Au1 Fe1 Ni2 in I4/mmm, #139 was studied in DFT (r2SCAN), where its plasma frequency ωp equals 6.16 eV, its square root of the mean-square Fermi velocity equals 6.03 ×10⁵ m/s, its resistivity–mean free path product (ρλ) equals 9.41 ×10⁻¹⁶ Ω m², its minimum plasma energy ħω_p equals 5.80 eV, its max. plasma freq. equals 6.81 eV and its resistivity scaling figure of merit ρλ for the best axis equals 7.36 ×10⁻¹⁶ Ω m². Within DFT (r2SCAN), a complex of a F atom occupying an O lattice site and a N atom occupying an O lattice site in Mg1 O1 is found to have a lowest energy found at a separation of 4.21 Å relative to the nearest-neighbor pair (charge state 0) of 0.13 eV. F6 In2 Mn1 in P-1, #2 was studied in r2SCAN+rVV10 with independent particles and HSE06's gap, at 589 nm, where its refractive-index anisotropy Δn at 589 nm (when below the direct energy gap) equals 0.178 and its n at 589 nm (for ħω < direct Eg) equals 1.76. Within DFT (r2SCAN), the (20-1) Nd3 Rh3 Si1 surface in C2/m, #12 is found to have a specific surface energy of 0.9 J/m2. Within PBEsol+U, Ca1 Ni2 O8 P2 in R-3, #148 is found to have a maximum local spin moment of 1.724 μ_B. Within r2SCAN with HSE06 band edges, a C atom occupying a Si lattice site in full-Heusler Fe2TiSi (in the growth that favours it most) is found to have a formation energy (charge 0, Fermi level at VBM) of 4.93 eV. Within DFT-PBEsol, W3Ge4 in I4/mmm is found to have an atomic volume of 15 Å3/atom. the (001) Ba5 Bi2 O10 surface in Cc, #9 (terminated by half a layer of O over Ba and 2 O, from the bulk band edges) was studied in DFT (r2SCAN), where its surface EA equals 1.3 eV. Within hybrid DFT (HSE06), O1 Zr3 in R-3c, #167 (+2.25% uniaxial strain along [11-20]) is found to have a calculated VBM–CBM gap of 0.0 eV. Within DFT (r2SCAN), Hg3 Y1 in P6_3/mmc, #194 is found to have a partial DOS of Y 4d states at EF per eV and Y atom of 1.07 and a partial DOS of Hg 5d states at EF per eV and Hg atom of 0.020. The (11-20) surface of Mg6Ir2Ag in P-3m1 (4.5 Å film) was studied in DFT (r2SCAN), where its mean nearest-neighbour distance equals 2.669 Å, its film thickness t from the outermost nuclear positions equals 3.187 Å and its minimum nearest-neighbour distance equals 2.607 Å. La1 Na1 Pb2 S4 in I4/mmm, #139 was studied in r2SCAN+rVV10, where its formation energy per atom equals -1.4 eV/atom. Within DFT (r2SCAN), Bi1 Pd6 Sr12 in Im-3, #204 is found to have a mean Bader atomic volume of strontium of 26.4 Å^3, a mean Bader atomic volume of palladium of 41.0 Å^3 and a mean Bader atomic volume of bismuth of 74.8 Å^3. Within DFT-PBEsol, Be1 Mg4 Se5 in I-4, #82 (on the lattice of BeCd4Se5) is found to have a lowest q = 0 optical phonon frequency ν_opt (minus sign if imaginary) of 87.86 cm-1, a mean high-frequency relative permittivity of 5.087, a directionally averaged long-wavelength refractive index of 2.255 and an optical anisotropy Δn (ne − no) of 0.003. Within hybrid DFT (HSE06), Al2SnTe in I-42d is found to have a calculated smallest direct band-gap energy Eg,dir of 1.72 eV. Electrons in 6R-PbI2 was studied in r2SCAN+SOC, where its Seebeck coefficient at 600 K and a carrier concentration of 1e+18 cm⁻³ equals -554 μV K⁻¹, its Seebeck coefficient at 600 K and a carrier concentration of 1e+19 cm⁻³ equals -357 μV K⁻¹, its Seebeck coefficient at 600 K and a carrier concentration of 1e+20 cm⁻³ equals -171 μV K⁻¹ and its Seebeck coefficient at 600 K and a carrier concentration of 1e+21 cm⁻³ equals -36 μV K⁻¹. Within DFT (r2SCAN), Au3 In1 in Pmmn, #59 is found to have an occupation n_5d per Au atom of 9.7, a centroid of the occupied Au 5d PDOS (EF = 0) of -4.65 eV, an occupation n_5s per In atom of 1.3, a centroid of the occupied In 5s PDOS (EF = 0) of -6.21 eV, an occupation n_5p per In atom of 2.4 and a centroid of the occupied In 5p PDOS (EF = 0) of -4.17 eV. Within r2SCAN+U, Fe1 La2 O6 Pt1 in P-1, #2 is found to have a bulk modulus of 157 GPa. magnesite (MgCO3) was studied in DFT (r2SCAN), where its ε_elec from r2SCAN equals 2.66. Within DFT (r2SCAN), Cs3 F9 Rb1 Tl2 in P-3m1, #164 is found to have an imaginary dielectric function ε2 (interband only) at 3 eV of 0.00 and an imaginary dielectric function ε2 (interband only) at 5 eV of 1.6. Within PET-OMAD-S (machine-learned potential), Mo3Ta2NbC6 in P-3m1 is found to have an atomic volume of 11 Å3/atom. Na3 Sb2 Sc1 Se6 in C2/m, #12 was studied in r2SCAN+rVV10, where its me* along a equals 0.34 mₑ, its me* along b equals 0.35 mₑ and its conduction-band effective mass normal to the (001) plane equals 10 mₑ. Within DFT (r2SCAN), CoRhZnSn in F-43m is found to have an occupation n_5s per Sn atom of 1.4, a centroid of the occupied Sn 5s PDOS (EF = 0) of -8.75 eV, an occupation n_5p per Sn atom of 3.1 and a centroid of the occupied Sn 5p PDOS (EF = 0) of -4.25 eV. Within DFT (r2SCAN), BaSr5Ga4 in C2/m is found to have a stiffness coefficient c44 of 16.7 GPa, a stiffness coefficient c55 of 8.5 GPa, a stiffness coefficient c66 of 10.5 GPa, a stiffness coefficient c15 of 2.5 GPa, a stiffness coefficient c25 of -1.1 GPa and a stiffness coefficient c35 of 0.4 GPa.